{"formula": "Ba2WMoO8", "sg": "I-4", "xc": "r²SCAN shifted to the HSE06 gap", "static refractive index n(0)": 1.91, "electronic contribution to the dielectric constant": 3.64, "refractive index n (λ = 589 nm)": 1.94, "long-wavelength refractive-index anisotropy": 0.025, "double refraction for 589 nm light": 0.027, "Abbe number": 37}
{"formula": "CsZnNpSe3", "sg": "Cmcm, no. 63", "xc": "r²SCAN+rVV10 shifted to the HSE06 gap", "static refractive index n(0)": 2.35, "electronic contribution to the dielectric constant": 5.54, "refractive index n (λ = 589 nm)": 2.57, "long-wavelength refractive-index anisotropy": 0.293, "double refraction for 589 nm light": 0.531, "photon energy at which the direct absorption coefficient reaches 1 μm⁻¹ [eV]": 1.85}